Formula & Space group & Method & Result \\
\hline
Tl2Sn3Se6 & C2/m & r²SCAN+rVV10 & DOS at E$_F$ with SOC 0.52 per eV per atom \\
Y$_3$Mg$_2$Au$_4$ & Amm2 & DFT-r2SCAN & G 27.1 GPa; Young's modulus E 73.5 GPa; Poisson ratio 0.36; volumetric mass density 9.22 g/cc; hydrostatic bulk modulus 85.5 GPa; universal anisotropy 0.80 \\